Computed values

| formula | space group | system | method | remark | result |
|---|---|---|---|---|---|
| TaWRu4In2 | R-3m | 1 + 1 superlattice | DFT (PBEsol) | - | average DOS within approximately ±0.4 eV of the Fermi level 0.798 states/eV per atom |
| BaSrPdAg | F-43m | neutral Ag vacancy, 32-atom cell | SOGGA | - | average DOS within approximately ±0.4 eV of the Fermi level 0.538 states/eV per atom |
| PtWSe4 | R-3m | 1 + 1 superlattice | DFT-LDA | - | average DOS within approximately ±0.4 eV of the Fermi level 0.340 states/eV per atom |
| Ca2SnPbAsP | Pm | 2 + 2 superlattice | DFT (r2SCAN) | - | average DOS within approximately ±0.4 eV of the Fermi level 0.219 states/eV per atom; shear modulus (VRH average) 26.63 GPa; Young's modulus E in the Hill approximation 66.98 GPa; Poisson's ratio (Voigt–Reuss–Hill average) 0.257; longitudinal sound speed in the polycrystalline material 3.963 km s⁻¹; polycrystalline shear wave velocity 2.265 km s⁻¹ |
| Al$_{5}$Ba$_{5}$P | P-6m2 | - | r2SCAN+SOC | - | average DOS within approximately ±0.4 eV of the Fermi level 0.367 states/eV per atom |
| RhRu$_{5}$Ta$_{2}$ | Amm2 | - | SOGGA | - | average DOS within approximately ±0.4 eV of the Fermi level 1.068 states/eV per atom; ΔH$_{mix}$ relative to TaRh$_{3}$ (P63/mmc) and TaRu$_{3}$ (P63/mmc) -0.550 meV atom⁻¹ |
| GaHf$_{4}$S$_{8}$ | F-43m | lattice fixed to that of Ti$_{4}$GaS$_{8}$ | DFT (PBEsol) | - | average DOS within approximately ±0.4 eV of the Fermi level 0.330 states/eV per atom; shear modulus (VRH average) 31.64 GPa; Young's modulus E in the Hill approximation 87.09 GPa; elastic stiffness coefficient c$_{11}$ 157.1 GPa; elastic stiffness coefficient c$_{12}$ 97.63 GPa; elastic stiffness coefficient c$_{44}$ 32.96 GPa |
| AuY$_{2}$Zn | P4/mmm | - | DFT (PBEsol) | - | average DOS within approximately ±0.4 eV of the Fermi level 0.732 states/eV per atom |
| Al3N2P | P3m1 | - | DFT (r2SCAN) | - | average DOS within approximately ±0.4 eV of the Fermi level 0.035 states/eV per atom |
| CuMoZr$_{2}$ | Fm-3m | - | hybrid DFT (HSE06) | - | average DOS within approximately ±0.4 eV of the Fermi level 0.576 states/eV per atom |
| ordered Sn$_{0.25}$Ge$_{0.75}$ | R3m | neutral native tin interstitial ($\mathrm{Sn_{i}}$), periodic cell with 32 atoms | DFT (PBEsol) | - | average DOS within approximately ±0.4 eV of the Fermi level 0.184 states/eV per atom |
| Ga$_{4}$Pt$_{6}$Sr | P-6m2 | neutral carbon interstitial ($\mathrm{C_{i}}$), periodic cell with 33 atoms | DFT (PBEsol) | - | average DOS within approximately ±0.4 eV of the Fermi level 0.374 states/eV per atom |
| Ba$_{2}$CoNi$_{3}$P$_{8}$ | P-4m2 | - | hybrid DFT (HSE06) | - | average DOS within approximately ±0.4 eV of the Fermi level 0.316 states/eV per atom |
| Pt5S2Se3Te5 | P3m1 | - | r2SCAN+D3(BJ) | - | average DOS within approximately ±0.4 eV of the Fermi level 0.306 states/eV per atom |
| Ge3Sn4 | R3m | - | DFT-LDA | - | average DOS within approximately ±0.4 eV of the Fermi level 0.082 states/eV per atom |
| TaS2 | Fmm2 | started as Cmm2 | HSE06+D3(BJ) | - | average DOS within approximately ±0.4 eV of the Fermi level 0.515 states/eV per atom; relative energy E$_{rel}$ (reference: Fmm2 structure) -2.34 meV atom⁻¹ |
| Ag$_{2}$La$_{3}$Pt$_{7}$ | C2/m | - | hybrid DFT (HSE06) | - | average DOS within approximately ±0.4 eV of the Fermi level 0.426 states/eV per atom |
| HfMoSi | Pnma | - | SCAN | - | average DOS within approximately ±0.4 eV of the Fermi level 0.405 states/eV per atom |
| Mg3Zn8Al | R3m | Ga substituting for Al, 1 in 4 | hybrid DFT (HSE06) | doubtful | average DOS within approximately ±0.4 eV of the Fermi level 0.221 states/eV per atom |
| CCuN$_{2}$ | P2$_{1}$/c | - | rVV10 | - | average DOS within approximately ±0.4 eV of the Fermi level 0.434 states/eV per atom; shear modulus (VRH average) 31.06 GPa; Young's modulus E in the Hill approximation 83.42 GPa; maximum phonon frequency at Γ (simulation cell) 1909 1/cm; Poisson's ratio (Voigt–Reuss–Hill average) 0.343; longitudinal sound speed in the polycrystalline material 5.663 km s⁻¹ |
| As$_{4}$Au$_{4}$C$_{8}$TaZr$_{15}$ | P3m1 | - | hybrid DFT (HSE06) | - | average DOS within approximately ±0.4 eV of the Fermi level 0.412 states/eV per atom |
| Au$_{9}$CuLi$_{2}$ | Cmmm | - | hybrid DFT (HSE06) | - | average DOS within approximately ±0.4 eV of the Fermi level 0.224 states/eV per atom |
| Hg$_{3}$Se$_{2}$Sn$_{3}$Te$_{4}$ | Cm | - | rev-vdW-DF2 | - | average DOS within approximately ±0.4 eV of the Fermi level 0.401 states/eV per atom |
| Sr2Rh4NiSb3 | P-4m2 | - | DFT (r2SCAN) | - | average DOS within approximately ±0.4 eV of the Fermi level 0.709 states/eV per atom; spin polarization near the Fermi level -13.95 %; largest atomic spin magnetic moment 0.797 Bohr magnetons |
| BiInSn | Fddd | - | SG4 | - | average DOS within approximately ±0.4 eV of the Fermi level 0.512 states/eV per atom |
| Al$_{3}$Nb$_{2}$Pt$_{3}$ | Pmmn | superlattice with 2/2 periodicity | DFT-LDA | - | average DOS within approximately ±0.4 eV of the Fermi level 0.665 states/eV per atom |
| GeSi$_{5}$Sn$_{6}$ | Pm | neutral tin vacancy (VSn) (site 2 of 6), periodic cell with 24 atoms | DFT (PBEsol) | - | average DOS within approximately ±0.4 eV of the Fermi level 0.261 states/eV per atom |
| ZrTi4NbN6 | P3m1 | neutral N vacancy (site 3 of 6), 48-atom cell | DFT (r2SCAN) | doubtful: the cells may differ in a second way, such as a distortion that only some of them made, so their differences needn't come from the stated change | average DOS within approximately ±0.4 eV of the Fermi level 0.398 states/eV per atom |
| Ge$_{2}$SiY$_{2}$ | C2/m | - | mBEEF | - | average DOS within approximately ±0.4 eV of the Fermi level 0.316 states/eV per atom |
| TaB | P21/m | - | TPSS | - | average DOS within approximately ±0.4 eV of the Fermi level 0.217 states/eV per atom |
| half-Heusler MgPtSb | - | - | DFT (PBEsol) | - | average DOS within approximately ±0.4 eV of the Fermi level 0.424 states/eV per atom |
| MoSi2-type Ti2Pd | I4/mmm | W substituting for Pd, 20% W | DFT (r2SCAN) | - | average DOS within approximately ±0.4 eV of the Fermi level 0.874 states/eV per atom |